First-principles data

## CsYO2 (P63/mmc)
r2SCAN, of the electrons alone, at long wavelengths results
refractive index: 1.954
birefringence: 0.043

## Cs2TlAlF6 (cesium thallium aluminum fluoride) (#225)
r2SCAN, of the electrons alone, at long wavelengths results
refractive index: 1.580
birefringence: 0.000

## Na2BeN4 (#41)
r2SCAN, of the electrons alone, at long wavelengths results
refractive index: 1.779
birefringence: 0.252

## Lu2W3O12 (lutetium tungstate) (#60)
r2SCAN, of the electrons alone, at long wavelengths results
refractive index: 1.660
birefringence: 0.021

## WTeO6 (#148)
r2SCAN, of the electrons alone, at long wavelengths results
refractive index: 2.306
birefringence: 0.059

## SrAcAlO4 (strontium actinium aluminum oxide) (#107)
r2SCAN, of the electrons alone, at long wavelengths results
refractive index: 1.966
birefringence: 0.000

## LaThTaO6 (P321)
r2SCAN, of the electrons alone, at long wavelengths results
refractive index: 2.075
birefringence: 0.001

## Mg2SiTe4 (Pnma)
r2SCAN, of the electrons alone, at long wavelengths results
refractive index: 2.711
birefringence: 0.189

## LiVIrIn (F-43m)
r2SCAN, of the electrons alone, at long wavelengths results
refractive index: 5.780
birefringence: 0.000

## TlLaF4 (thallium lanthanum fluoride) (#123)
r2SCAN, of the electrons alone, at long wavelengths results
refractive index: 1.666
birefringence: 0.003

## Na3Al(PO4)2 (R3)
PBEsol, of the electrons alone, at long wavelengths results
refractive index: 1.616
birefringence: 0.011

## K2Te3 (dipotassium tritelluride) (#62)
r2SCAN, of the electrons alone, at long wavelengths results
refractive index: 2.818
birefringence: 1.583

## Ba2PbZrO6 (barium lead zirconium oxide) (#127)
r2SCAN, of the electrons alone, at long wavelengths results
refractive index: 2.253
birefringence: 0.066

## KMg2Cd2As3 (P-4m2)
PBEsol, of the electrons alone results
refractive index: 3.282
birefringence: 0.191

## Cs2Sr2W3O12 (cesium strontium tungsten oxide) (#198)
r2SCAN, of the electrons alone, at long wavelengths results
refractive index: 1.590
birefringence: 0.000

## OsCs2O4F2 (#36)
r2SCAN, of the electrons alone, at long wavelengths results
refractive index: 1.640
birefringence: 0.042